| Compound | Space group | Functional | Result |
|---|---|---|---|
| SnGeTe2 | R-3m | HSE06+D3 | unit cell volume (hexagonal axes, 12 atoms) 332.3 Å³ |
| InCs2PO4 | #198 | HSE | unit cell volume (Z = 4) 707.5 Å³ |